Calculated properties

Al3BiAsSb [P3m1] was studied in PET-OMat-S (machine-learned potential), where its unit cell volume (6 atoms) equals 173.7 Å³ and its volume per atom equals 28.94 Å³. HfZrTaO6 [P3m1] was studied in PBE, where its conventional cell volume equals 97.74 Å³ and its number of atoms in the cell equals 9. Within HISS, ZrNbTiN3 [P6322] is found to have a unit cell volume of 130.4 Å³ and a number of atoms in the cell of 12. ReAlGe [Cmcm] was studied in r²SCAN, where its cell volume (Z = 4) equals 171.4 Å³. Li5AgH4At2 [C222] was studied in PET-MAD-S 1.6 (machine-learned potential), where its unit cell volume equals 378.7 Å³ and its number of formula units Z equals 2. Within PBE, ordered GaP0.5As0.5 [P3m1] is found to have a conventional cell volume of 88.95 Å³, a number of atoms in the cell of 4 and a volume per atom of 22.24 Å³. Within PET-OMat-S (machine-learned potential), InB2Sb2As [Imm2] is found to have a volume of the conventional unit cell (Z = 2) of 257.0 Å³. Within PBEsol, zinc-blende SiGe [F-43m] is found to have a conventional cell volume of 171.6 Å³ and a number of formula units Z of 4. HfVMo2 [P2/m] was studied in PET-OMat-S (machine-learned potential), where its unit-cell volume (4 atoms) equals 65.84 Å³. Within r²SCAN, Pm2Hf2O7 [Fd-3m] is found to have a unit cell volume of 1199 Å³ and a number of formula units Z of 8. Within PET-OMat-S (machine-learned potential), Rh5AgP [P4/mmm] is found to have a unit-cell volume of 102.5 Å³ and a number of atoms in the cell of 7. Within PBEsol, Cs2ZnGe3Te8 [P2_12_12_1] is found to have a unit cell volume (Z = 4) of 1951 Å³ and a volume per atom of 34.84 Å³. NaFeCl4 [Cmcm] was studied in r²SCAN+rVV10, where its unit cell volume (Z = 4) equals 627.4 Å³ and its volume per atom equals 26.14 Å³. Ruddlesden-Popper Ba2SnO4 [I4/mmm] was studied in PBEsol, where its unit cell volume equals 226.8 Å³ and its number of formula units Z equals 2. Co3Sn2S2 [R-3m] was studied in vdW-DF3-opt2, where its unit-cell volume (hexagonal axes) equals 323.4 Å³ and its number of formula units Z equals 3. Within optPBE-vdW, NbHf2Se2Te4 [P3m1] is found to have a volume of the conventional unit cell of 265.4 Å³ and a number of formula units Z of 1.